[r2SCAN's bands fitted to HSE06's (with spin-orbit coupling)] Al3CuAs2Se2 in P-4m2, tetragonal: band gap of the bands used, in HSE06 with spin-orbit coupling = 1.97 eV
[r2SCAN's bands fitted to HSE06's (with spin-orbit coupling)] Ga4As3P in P-43m: band gap of the bands used, in HSE06 with spin-orbit coupling = 1.59 eV
[r2SCAN's bands fitted to HSE06's (with spin-orbit coupling)] ZnCu2SiTe3S in Cm, monoclinic: band gap of the bands used, in HSE06 with spin-orbit coupling = 1.02 eV
[r2SCAN's bands fitted to HSE06's (with spin-orbit coupling)] pyrite-type MgTe2, temperature: 600, bands: hse06, carriers: holes, doping: 19: band gap of the bands used, in HSE06 with spin-orbit coupling = 1.73 eV